Calculated properties

crystal & space group & system & theory & result \\
\hline
NbCr3C4 & Pm-3m & -1% biaxial strain in the (001) plane & PBEsol+DMFT & γ 35.864 mJ/(mol K²) \\
Hf2TiNi9 & R-3m & double counting: fixed, bands: pbesol, kelvin: 600 & PBEsol+DMFT at 600 K with a fixed double counting & relative DMFT spectral weight of the magnetic ions at the poorer gap edge (taken as 0 for no gap or a gap set by a wide band) 0.00 %; electronic heat capacity coefficient by DMFT 12 mJ/(mol K²) \\
Ca2Zn3Al & No. 69 & - & DFT-r2SCAN & distance to the convex hull 42 meV atom⁻¹; cohesive energy (E_coh) 2.32 eV atom⁻¹; DOS at E_F 0.57 per eV per atom; bare Sommerfeld coefficient 8.04 mJ/(mol K²); ρ_calc 3.86 g/cm3 \\
Ca2PtAu3Al4 & No. 115 & - & DFT-r2SCAN & distance to the convex hull 47 meV atom⁻¹; cohesive energy (E_coh) 4.23 eV atom⁻¹; DOS at E_F 0.44 per eV per atom; bare Sommerfeld coefficient 10.3 mJ/(mol K²); ρ_calc 8.19 g/cm3; formation energy E_f calculated with spin–orbit coupling (SOC) -0.794 eV atom⁻¹ \\